crystal & symmetry & system & method & remark & result \\
\hline
lanthanum rhodium selenide La$_3$RhSe$_2$ & #12 & spin-orbit: if heavy & isotropic Eliashberg theory in r2SCAN & - & isotropic Eliashberg T$_c$ 0.3 K \\
palladium zinc selenide Pd$_5$ZnSe & #123 & neutral Pd vacancy defect (VPd), Wyckoff 4i, x = 0, y = 0.5, z = 0.27, palladium-rich growth & r2SCAN & - & E$_f$ (unrelaxed) 0.93 eV; net magnetic moment change Δμ 0.0 Bohr magnetons \\
monoclinic HfO$_2$(11-1)/TaON(11-1) & - & - & r2SCAN+rVV10 & - & work of separation (WoS) 2.98 J/m²; shortest interatomic distance across the interface 2.00 Å; interface dipole potential -0.295 eV \\
CdSn4Te5 & I4/mmm & - & PET-MAD-S 1.6 (machine-learned potential) & without LO-TO splitting & highest Γ-point phonon frequency 120 cm^-1 \\